When Cl2Na5PS4 in Amm2, no. 38 is calculated with DFT (r2SCAN), the electron effective mass along the b axis is 0.92 m_0, the electron effective mass along a is 1.3 m_0 and the electron effective mass along [001] is 5.1 m_0.
When Sr2RhZn3Sn4 in P-4m2 is calculated with DFT (r2SCAN), the free-carrier plasma frequency is 4.91 eV, the rms electron group velocity at E_F is 7.29 ×10⁵ m/s, the resistivity–mean free path product (ρλ) is 16.1 ×10⁻¹⁶ Ω m², the smallest principal plasma frequency is 3.04 eV, the maximum Drude plasma frequency is 5.62 eV and the ρλ product along the best axis is 12.8 ×10⁻¹⁶ Ω m².